{"formula": "YCl2", "sg": "R3m", "xc": "r2SCAN+rVV10", "pressure derivative of the band gap [meV/GPa]": -49.3, "computed band gap volume deformation potential [eV]": 1.12, "computed change in the smallest direct energy gap per unit volumetric strain [eV]": 0.26, "fractional change in magnetic moment per fractional change in volume": -0.01, "bulk modulus −V(∂P/∂V) [GPa]": 22.8}
{"formula": "F-43m CuBr(110)/I-42d CdSiAs₂(110) interface", "xc": "r2SCAN+rVV10 with HSE06 band edges", "valence-band edge of CuBr above that of CdSiAs₂ [eV]": -0.414, "conduction-band edge of CuBr above that of CdSiAs₂ [eV]": 0.320}
{"formula": "CuMg6ZnO8", "sg": "P4/mmm", "xc": "r2SCAN+U", "cell volume per atom [Å3/atom]": 9}
{"formula": "Rb₂AgVS₄", "sg": "#70", "case": "temp. 300 K", "xc": "r2SCAN+rVV10", "frequency ω at which the normalized cumulative κL reaches 50% [cm^-1]": 28, "frequency ω at which the normalized cumulative κL reaches 90% [cm^-1]": 98}
{"formula": "RhIr₂O₆", "sg": "#150", "case": "193Ir Mössbauer spectroscopy", "xc": "r²SCAN", "mean IS (vs. metallic Ir) [mm/s]": -0.98}
{"formula": "Ca3Mn2O7", "sg": "Cmc21", "xc": "r2SCAN+U and PBEsol+U", "stiffness coefficient c44 [GPa]": 117, "stiffness coefficient c55 [GPa]": 96.0, "stiffness coefficient c66 [GPa]": 95.1}
{"formula": "ordered Mg₀.₅Cd₀.₅Te", "sg": "#31", "xc": "r2SCAN and r2SCAN+rVV10", "remark": "signs depend on the cell's orientation", "r33 (electronic contribution) [pm/V]": -3.52, "r13 (electronic contribution) [pm/V]": 1.59, "r51 (electronic contribution) [pm/V]": 1.58, "r23 (electronic contribution) [pm/V]": 1.43, "r42 (electronic contribution) [pm/V]": 1.40}
{"formula": "hexagonal GaTe", "case": "Te-site Pb, substituted fraction x = 1/16", "xc": "HSE06+D3(BJ)", "remark": "doubtful", "energy of substitution [eV]": 2.6}
{"formula": "Sc₆AsP₂Te₃", "sg": "#12", "xc": "r²SCAN", "number of electrons in occupied 3p states per P atom": 4.1, "occupied P 3p band centre relative to EF [eV]": -3.57, "number of electrons in occupied 5s states per Te atom": 1.7, "occupied Te 5s band centre relative to EF [eV]": -12.27, "number of electrons in occupied 5p states per Te atom": 4.7, "occupied Te 5p band centre relative to EF [eV]": -3.88}
{"formula": "CaCrSb", "sg": "#129", "case": "gap: HSE06, wavelength: 589, thickness: 500", "xc": "an independent-particle absorption spectrum (r2SCAN+rVV10, shifted to HSE06's gap)", "computed optical absorption edge minus bandgap [eV]": 0.06, "real part of the complex refractive index at 589 nm": 4.12, "optical birefringence at 589 nm": 0.888}
{"formula": "CsLiVCl6", "sg": "P312", "xc": "r2SCAN+U+rVV10", "basal-plane hole effective mass [m_0]": 10, "hole mass parallel to the c-axis [m_0]": 21}
{"formula": "ordered Sb₂S₁.₅Se₀.₅Te", "sg": "#160", "xc": "r2SCAN+D3(BJ)", "remark": "doubtful: the gap is so narrow that the bands may be inverted", "orientationally averaged effective hole mass (harmonic average) [m_0]": 0.287}